DFT results

compound	space group	system	theory	RI at 589 nm (incl. excitons)
pyrite-type SiN2	-	(001) plane strained biaxially by +1.2%	HSE06+BSE	2.321
NaYOsH6	F-43m	at 8 GPa	HSE06+BSE	2.464
LiCaCoH6	F-43m	(110) plane strained biaxially by +1%	HSE06+BSE	2.041
In2Si2O7	C2/m	-2.4% uniaxial strain along [010]	G0W0+BSE	1.843
CdIn2HfO6	R3	on the lattice of CdIn2GeO6	HSE06+BSE	2.095
LiSrIrH6	F-43m	-	HSE06+BSE	2.168
GeSiO4	Cmmm	-	HSE06+BSE	1.950